Formula, Symmetry, System, Theory, Remark, Result
Ca(SCN)₂·2H₂O, "Pnma, #62", p-type carriers, r2SCAN + spin-orbit coupling, -, Seebeck coefficient at 300 K (doping 1e+18 per cm³) 711 μV/K; Seebeck coefficient at 300 K (doping 1e+19 per cm³) 512 μV/K; Seebeck coefficient at 300 K (doping 1e+20 per cm³) 314 μV/K; Seebeck coefficient at 300 K (doping 1e+21 per cm³) 122 μV/K
Ga₄Sb₃As, "P4̄3m, #215", conduction-band electrons, r2SCAN + spin-orbit coupling, "The undoped crystal's own electrons and holes change the coefficient by 10 μV/K or more up to 10¹⁹ per cm³ at 300 K, up to 10¹⁹ at 600 K and up to 10¹⁹ at 900 K, and the second set's often at heavier doping and lower temperature too. Those values hang on the overlap, and on giving electrons and holes the same relaxation time. r2SCAN can close a real gap. HSE06 gives these bands a gap of 0.27 eV", Seebeck coefficient at 300 K (doping 1e+18 per cm³) -17 μV/K; Seebeck coefficient at 300 K (doping 1e+19 per cm³) -71 μV/K; Seebeck coefficient at 300 K (doping 1e+20 per cm³) -30 μV/K
BaIn(BF₄)F₂, "P1, #1", p-type carriers, HSE06 + spin-orbit coupling, -, Seebeck coefficient at 300 K (doping 1e+18 per cm³) 706 μV/K; Seebeck coefficient at 300 K (doping 1e+19 per cm³) 508 μV/K; Seebeck coefficient at 300 K (doping 1e+20 per cm³) 310 μV/K; Seebeck coefficient at 300 K (doping 1e+21 per cm³) 120 μV/K
Bi₃O₃S, "R3̄, #148", conduction-band electrons, HSE06 + spin-orbit coupling, -, Seebeck coefficient at 300 K (doping 1e+18 per cm³) 0 μV/K; Seebeck coefficient at 300 K (doping 1e+19 per cm³) -1 μV/K; Seebeck coefficient at 300 K (doping 1e+20 per cm³) -4 μV/K; Seebeck coefficient at 300 K (doping 1e+21 per cm³) -19 μV/K
Zn4B6O12Te, I-43m, holes, HSE06 + spin-orbit coupling, "The holes are so heavy that they may hop rather than move in bands, which the calculation assumes", Seebeck coefficient at 300 K (doping 1e+18 per cm³) 779 μV/K; Seebeck coefficient at 300 K (doping 1e+19 per cm³) 581 μV/K; Seebeck coefficient at 300 K (doping 1e+20 per cm³) 383 μV/K; Seebeck coefficient at 300 K (doping 1e+21 per cm³) 187 μV/K
Ba₂P₇Cl, "P2₁/m, #11", conduction-band electrons, r2SCAN + spin-orbit coupling, -, Seebeck coefficient at 300 K (doping 1e+18 per cm³) -499 μV/K; Seebeck coefficient at 300 K (doping 1e+19 per cm³) -303 μV/K; Seebeck coefficient at 300 K (doping 1e+20 per cm³) -129 μV/K; Seebeck coefficient at 300 K (doping 1e+21 per cm³) -44 μV/K
CaSnV₂O₈, "C2/m, #12", conduction-band electrons, HSE06 + spin-orbit coupling, -, Seebeck coefficient at 300 K (doping 1e+18 per cm³) -705 μV/K; Seebeck coefficient at 300 K (doping 1e+19 per cm³) -506 μV/K; Seebeck coefficient at 300 K (doping 1e+20 per cm³) -310 μV/K; Seebeck coefficient at 300 K (doping 1e+21 per cm³) -128 μV/K
BaCuN, "C2/c, #15", p-type carriers, HSE06 + spin-orbit coupling, -, Seebeck coefficient at 300 K (doping 1e+18 per cm³) 494 μV/K; Seebeck coefficient at 300 K (doping 1e+19 per cm³) 303 μV/K; Seebeck coefficient at 300 K (doping 1e+20 per cm³) 146 μV/K; Seebeck coefficient at 300 K (doping 1e+21 per cm³) 48 μV/K
SnO, Cmce, holes, HSE06 + spin-orbit coupling, -, Seebeck coefficient at 300 K (doping 1e+18 per cm³) 578 μV/K; Seebeck coefficient at 300 K (doping 1e+19 per cm³) 382 μV/K; Seebeck coefficient at 300 K (doping 1e+20 per cm³) 201 μV/K; Seebeck coefficient at 300 K (doping 1e+21 per cm³) 65 μV/K
BaPd(SO₄)₂, "C2/m, #12", p-type carriers, HSE06 + spin-orbit coupling, "The holes are so heavy that they may hop rather than move in bands, which the calculation assumes", Seebeck coefficient at 300 K (doping 1e+18 per cm³) 761 μV/K; Seebeck coefficient at 300 K (doping 1e+19 per cm³) 562 μV/K; Seebeck coefficient at 300 K (doping 1e+20 per cm³) 363 μV/K; Seebeck coefficient at 300 K (doping 1e+21 per cm³) 158 μV/K
ZrOsSi, "Pnma, #62", p-type carriers, r2SCAN + spin-orbit coupling, "The undoped crystal's own electrons and holes change the coefficient by 10 μV/K or more up to 10²⁰ per cm³ at 300 K, up to 10²¹ at 600 K and up to 10²¹ at 900 K, and the second set's often at heavier doping and lower temperature too. Those values, of which some even have their sign reversed, hang on the overlap, and on giving electrons and holes the same relaxation time. HSE06 gives these bands a gap of 0.02 eV", Seebeck coefficient at 300 K (doping 1e+18 per cm³) 2 μV/K; Seebeck coefficient at 300 K (doping 1e+19 per cm³) 3 μV/K; Seebeck coefficient at 300 K (doping 1e+20 per cm³) 19 μV/K; Seebeck coefficient at 300 K (doping 1e+21 per cm³) 59 μV/K
NaZn₄As₃, "R3̄m, #166", conduction-band electrons, r2SCAN + spin-orbit coupling, "The undoped crystal's own electrons and holes change the coefficient by 10 μV/K or more up to 10¹⁹ per cm³ at 600 K and up to 10¹⁹ at 900 K, and the second set's often at heavier doping and lower temperature too. Those values hang on the gap, and on giving electrons and holes the same relaxation time. r2SCAN usually makes a gap too narrow. HSE06 gives these bands a gap of 0.66 eV", Seebeck coefficient at 300 K (doping 1e+18 per cm³) -525 μV/K; Seebeck coefficient at 300 K (doping 1e+19 per cm³) -330 μV/K; Seebeck coefficient at 300 K (doping 1e+20 per cm³) -144 μV/K; Seebeck coefficient at 300 K (doping 1e+21 per cm³) -33 μV/K
SrTaAsO₆, "P312, #149", conduction-band electrons, HSE06 + spin-orbit coupling, -, Seebeck coefficient at 300 K (doping 1e+18 per cm³) -451 μV/K; Seebeck coefficient at 300 K (doping 1e+19 per cm³) -258 μV/K; Seebeck coefficient at 300 K (doping 1e+20 per cm³) -97 μV/K; Seebeck coefficient at 300 K (doping 1e+21 per cm³) -28 μV/K
elpasolite Cs₂KScCl₆, "Fm3̄m, #225", conduction-band electrons, r2SCAN + spin-orbit coupling, -, Seebeck coefficient at 300 K (doping 1e+18 per cm³) -751 μV/K; Seebeck coefficient at 300 K (doping 1e+19 per cm³) -552 μV/K; Seebeck coefficient at 300 K (doping 1e+20 per cm³) -354 μV/K; Seebeck coefficient at 300 K (doping 1e+21 per cm³) -154 μV/K
Sr2Ca3P4, P21/c, electrons, r2SCAN + spin-orbit coupling, "The undoped crystal's own electrons and holes change the coefficient by 10 μV/K or more up to 10¹⁸ per cm³ at 900 K, and the second set's often at heavier doping and lower temperature too. Those values hang on the gap, and on giving electrons and holes the same relaxation time. r2SCAN usually makes a gap too narrow. HSE06 gives these bands a gap of 1.53 eV", Seebeck coefficient at 300 K (doping 1e+18 per cm³) -715 μV/K; Seebeck coefficient at 300 K (doping 1e+19 per cm³) -517 μV/K; Seebeck coefficient at 300 K (doping 1e+20 per cm³) -319 μV/K; Seebeck coefficient at 300 K (doping 1e+21 per cm³) -122 μV/K
CaMg2ZnF8, Cmmm, holes, HSE06 + spin-orbit coupling, -, Seebeck coefficient at 300 K (doping 1e+18 per cm³) 787 μV/K; Seebeck coefficient at 300 K (doping 1e+19 per cm³) 589 μV/K; Seebeck coefficient at 300 K (doping 1e+20 per cm³) 391 μV/K; Seebeck coefficient at 300 K (doping 1e+21 per cm³) 192 μV/K